Simulation summary

Ga₂Se₂Te (I4₁md, tetragonal), -1% uniaxial strain parallel to [001] / r2SCAN / mean transverse strain: 0.165 %
BaLi₂O₄Ti (I4̄2m, tetragonal), -0.75% uniaxial strain parallel to [001] / r2SCAN / mean transverse strain: 0.185 %
AgCu₅Ru₂ (P3m1, trigonal), +3% uniaxial strain parallel to [0001] / r2SCAN / mean transverse strain: -0.632 %
2H-MoTe₂, -1% uniaxial strain parallel to [11̄00] / r2SCAN+rVV10 / mean transverse strain: 0.224 %
Ca₃Pt₄Y (I4/mmm, tetragonal), +0.75% uniaxial strain parallel to [001] / r2SCAN / mean transverse strain: -0.225 %
Al₂InN₄Sc (P3m1, trigonal), -2% uniaxial strain parallel to [0001] / PBEsol / mean transverse strain: 0.618 %
In4Ga2P5As (P3m1), +4.5% uniaxial strain along [1-100] / HSE06 / mean transverse strain: -1.128 %
Al₆Ga₂Mn (P6̄2m, hexagonal), -2% uniaxial strain parallel to [0001] / r2SCAN / mean transverse strain: 0.405 %
Al₄CdP₄Te (R3m, rhombohedral), -1% uniaxial strain parallel to [112̄0] / r2SCAN / mean transverse strain: 0.248 %
Hf₃SSe₄Te (P3m1, trigonal), +1% uniaxial strain parallel to [112̄0] / r2SCAN+D3(BJ) / mean transverse strain: -0.185 %